First-principles data

Ni (Fm-3m) / vdW-DF-cx / volume of the conventional unit cell (4 atoms): 41.71 Å³
Ta3Tl2S6 (R32) / PET-MAD-S 1.6 (machine-learned potential) / volume of the conventional unit cell (hexagonal axes, 33 atoms): 727.2 Å³
TlAgRhMo2O3(PO4)3 (P21/m) / r2SCAN+U / cell volume V (46 atoms): 612.3 Å³
Cs3Hf2P5S18 (Cc) / r2SCAN+rVV10 / cell volume V (112 atoms): 3125 Å³ / volume per atom: 27.90 Å³
SrMn3Pt4O12 (Im-3) / PBE+U / unit cell volume: 467.6 Å³ / number of formula units Z: 2
Cu2TlBSe4 (Ama2) / r2SCAN / unit-cell volume: 676.8 Å³ / number of formula units Z: 4
Co7Ga3 (C2/m) / PBEsol / conventional cell volume (20 atoms): 222.2 Å³ / volume per atom: 11.11 Å³
Mn3SnN (R-3m) / PBE / volume of the unit cell (hexagonal axes, 15 atoms): 189.8 Å³
Hf4Zr2TiIrSi8 (Pm) / PBEsol / volume of the unit cell (16 atoms): 258.4 Å³
CaNb2Ir2 (I4/mmm) / optB88-vdW / unit-cell volume: 209.2 Å³ / number of formula units Z: 2
ordered TaAs0.5P0.5 (Imm2) / MACE-MPA-0 (machine-learned potential) / unit cell volume (8 atoms): 132.0 Å³
CrSi2 (I4/mmm) / PBEsol / volume of the conventional unit cell: 69.66 Å³ / number of formula units Z: 2
Pb3TaTi2O9 (P-3m1) / r2SCAN / unit-cell volume (15 atoms): 189.9 Å³ / volume per atom: 12.66 Å³
Zr2ZnGe (P4/mmm) / optPBE-vdW / cell volume V (4 atoms): 75.82 Å³
K2GeAs2 (Ibam) / MACE-MPA-0 (machine-learned potential) / volume of the conventional unit cell (20 atoms): 627.7 Å³
Al2GeO5 (Imm2) / r2SCAN / unit-cell volume: 155.7 Å³ / number of atoms in the cell: 16 / volume per atom: 9.730 Å³
PtGeS2Se (C2/m) / rVV10 / conventional cell volume (20 atoms): 466.8 Å³
Ca3WO6 (R3) / r2SCAN / volume of the conventional unit cell (hexagonal axes): 399.6 Å³ / number of formula units Z: 3
Ca2Mo3O8 (P-1) / r2SCAN+U / volume of the conventional unit cell: 174.6 Å³ / number of atoms in the cell: 13
TaW2N3 (R32) / SCAN / volume of the unit cell (hexagonal axes, 18 atoms): 184.5 Å³ / volume per atom: 10.25 Å³
beta-Si3N4 / r2SCAN / cell volume (14 atoms): 145.5 Å³ / volume per atom: 10.39 Å³
Ag2HfCl6 (P-31m) / rVV10 / cell volume V: 230.1 Å³ / number of formula units Z: 1
TlLu(SeO4)2 (P-3m1) / r2SCAN / unit cell volume: 216.1 Å³ / number of atoms in the cell: 12
Na2La2Hg3 (I4/mmm) / r2SCAN+rVV10 / volume of the unit cell: 385.6 Å³ / number of formula units Z: 2